Computed values

r2SCAN+rVV10 predicts that the Cu(111)/rock salt-structured SrO(110) interface (remark: this method failed a lab check: a work of adhesion's change between two substrates) has a reversible work per unit area to separate the interface into two free surfaces of 1.21 J/m², an adhesion energy Wad (capped at twice the metal's surface energy) of 1.21 J/m² and a contact angle θ of 110 deg.
r2SCAN+rVV10 predicts that cubic Laves phase ZrW₂(100) on orthorhombic Sb₂S₃(100) (remark: this method failed a lab check: work of separation) has a work per unit area to separate the interface into two free surfaces of 3.51 J/m².
r2SCAN+rVV10 predicts that Na(110) on LaAlO3(10−10) (rhombohedral perovskite structure) (remark: this method failed a lab check: a work of adhesion's change between two substrates) has a reversible work per unit area to separate the interface into two free surfaces of 0.58 J/m², an adhesion energy Wad (capped at twice the metal's surface energy) of 0.53 J/m² and a contact angle θ of 0 deg.
r2SCAN+rVV10 predicts that the Pd(111)/wolframite-structured MgWO₄(010) interface (remark: this method failed a lab check: a work of adhesion's change between two substrates) has a reversible work per unit area to separate the interface into two free surfaces of 0.860 J/m², an adhesion energy Wad (capped at twice the metal's surface energy) of 0.861 J/m² and a contact angle θ of 123 deg.
r2SCAN+rVV10 predicts that orthorhombic V₃B₄(112) on fcc Pd(111) has a work per unit area to separate the interface into two free surfaces of 4.28 J/m², a smallest cross-interface atomic separation of 2.06 Å and an interfacial contact potential of -0.51 eV.
r2SCAN+rVV10 gives the W(110)/HfO₂(−111) (baddeleyite type) interface (remark: this method failed a lab check: a work of adhesion's change between two substrates) a reversible work per unit area to separate the interface into two free surfaces of 1.93 J/m², an adhesion energy Wad (capped at twice the metal's surface energy) of 1.93 J/m² and a contact angle θ of 120 deg.
r2SCAN+rVV10 gives Pm-3m HfRu(110) on Pmc21 AlGaN2(100) [wurtzite (11-20)] (remark: this method failed a lab check: work of separation) a work per unit area to separate the interface into two free surfaces of 2.94 J/m².
r2SCAN+rVV10 gives cubic CoSi₂(111) on tetragonal TiAl(101) a work per unit area to separate the interface into two free surfaces of 3.32 J/m², a smallest cross-interface atomic separation of 2.39 Å and an interfacial contact potential of 0.84 eV.
r2SCAN+rVV10 gives tetragonal ZrO₂(001) on cation-ordered rock-salt Li₃NbO₄(100) a work per unit area to separate the interface into two free surfaces of 1.03 J/m², a smallest cross-interface atomic separation of 1.88 Å and an interfacial dipole shift of 1.92 eV.
r2SCAN+rVV10 gives the Cu(111)/orthorhombic perovskite-structured CaSnO₃(001) interface (remark: this method failed a lab check: a work of adhesion's change between two substrates) a reversible work per unit area to separate the interface into two free surfaces of 1.44 J/m², an adhesion energy Wad (capped at twice the metal's surface energy) of 1.44 J/m² and a contact angle θ of 103 deg.
r2SCAN+rVV10 predicts that cubic KZnF₃(110) on tetragonal InGaP₂(100) [zincblende (110)] has a work per unit area to separate the interface into two free surfaces of 0.930 J/m², a smallest cross-interface atomic separation of 1.87 Å and an interfacial dipole shift of -0.311 eV.
r2SCAN+rVV10 predicts that monoclinic HfS₃(001) on hexagonal AlN(11-20) has a work per unit area to separate the interface into two free surfaces of 0.39 J/m², a smallest cross-interface atomic separation of 2.79 Å and an interfacial dipole shift of -0.68 eV.